DFT results

1. MgSnTe2 (P3m1): r2SCAN+rVV10 calculated band gap 1.54 eV
2. Rb2CdPuO6 (Fm-3m): DFT (r2SCAN) calculated band gap 0.00 eV
3. SrCuSn (P63/mmc): HISS+SOC calculated band gap 0.00 eV
4. Ba3Mn2PtO9 (R-3m): hybrid DFT (HSE06) calculated band gap 3.13 eV
5. RhVSe4 (P-1): hybrid DFT (HSE06) calculated band gap 0.00 eV
6. Mg2Cd3S3Se2 (Imm2): DFT-PBEsol calculated band gap 1.32 eV
7. Ti2Al (P63/mmc): hybrid DFT (HSE06) calculated band gap 0.00 eV
8. Rb2Pu3O8(TeO3)2 (P-1): DFT (r2SCAN) calculated band gap 1.18 eV